Calculated properties

TaRuRhCo (Pmmm) by DFT (PBE) → cell volume V (4 atoms) 55.84 Å³
Ti5CuNi2 (P4/mmm) by r2SCAN meta-GGA → cell volume V (Z = 2) 228.3 Å³
KSbS2 (C2/c) by r2SCAN+rVV10 → cell volume V (16 atoms) 458.4 Å³
orthorhombic Cu6SnWSe4S4 (Imm2) by HSE06 hybrid DFT → cell volume V (Z = 2) 690.8 Å³
tetragonal HfCuGe2 (P4/nmm) by r2SCAN meta-GGA → cell volume V (Z = 2) 129.1 Å³, volume per atom 16.14 Å³
triclinic H2InI5 (P1) by MACE-MPA-0+D3(BJ) (machine-learned potential) → cell volume V (Z = 1) 281.9 Å³, volume per atom 35.24 Å³
rock-salt hafnium nitride (Fm-3m) by AM05 → cell volume V 90.20 Å³, number of atoms in the cell 8
monoclinic CdZrGeO5 (C2/c) by HISS → cell volume V (32 atoms) 453.7 Å³